GFN1-xTB (tight binding) gives SnGe₅Si₂ in #156 a unit cell volume of 196.9 Å³ and a number of formula units Z of 1.
DFT-r2SCAN gives CaIn₂PbI₅Br in #1 a unit cell volume of 437.2 Å³ and a number of formula units Z of 1.
MACE-MPA-0 (machine-learned potential) predicts that NiPdSi2 in P4mm has a unit cell volume of 51.50 Å³ and a number of atoms in the cell of 4.
DFT-r2SCAN predicts that Ti2TaAu2N2 in P63/mmc has a unit-cell volume of 184.7 Å³ and a number of formula units Z of 2.
PBE+U gives Na2FeO2F in P-3m1 a unit cell volume of 136.8 Å³ and a number of formula units Z of 2.
DFT-HSE06 gives AgGa₄AlTe₈ in #111 a conventional cell volume (14 atoms) of 442.8 Å³.
SevenNet-0 (machine-learned potential) gives LaSiO in #166 a volume of the conventional unit cell (hexagonal axes, 18 atoms) of 367.0 Å³.
DFT-PBE gives B4AlSb2As3 in Imm2 a volume of the conventional unit cell (Z = 2) of 350.6 Å³.